Computed values

Crystal, Symmetry, measured, Theory, Heat capacity at constant pressure at 300 K by PBEsol [J/(mol K)]
hexagonal La7Lu, P-6m2, -, "PBEsol, quasi-harmonic to first order, at constant pressure, with the electrons' part, if any", 206.4
tetragonal LaRhSi3, I4mm, -, "PBEsol, quasi-harmonic to first order, at constant pressure, with the electrons' part, if any", 115.0
cubic PrBi, Fm-3m, -, "PBEsol, quasi-harmonic to first order, at constant pressure, with the electrons' part, if any", 50.0
TaB, Cmcm, heat capacity = 47.34 J/(mol K) (CrB type), "PBEsol, quasi-harmonic to first order, at constant pressure", 37.8
orthorhombic Gd3B2N3, Cmmm, -, "PBEsol, quasi-harmonic to first order, at constant pressure, with the electrons' part, if any", 155.2
orthorhombic IrGe, Pnma, -, "PBEsol, quasi-harmonic to first order, at constant pressure, with the electrons' part, if any", 48.6
tetragonal ZrCuSiP, P4/nmm, -, "PBEsol, quasi-harmonic to first order, at constant pressure, with the electrons' part, if any", 90.8
orthorhombic SrLaNi4P4, Cmmm, -, "PBEsol, quasi-harmonic to first order, at constant pressure, with the electrons' part, if any", 239
cubic Rh3Pb7, Im-3m, -, "PBEsol, quasi-harmonic to first order, at constant pressure, with the electrons' part, if any", 257
orthorhombic CaPt3O6, Cmmm, -, "PBEsol, quasi-harmonic to first order, at constant pressure", 188
trigonal SrCdBiH, P-3m1, -, "PBEsol, quasi-harmonic to first order, at constant pressure, with the electrons' part, if any", 86.8
cubic Li2RhPb, F-43m, -, "PBEsol, quasi-harmonic to first order, at constant pressure, with the electrons' part, if any", 93.2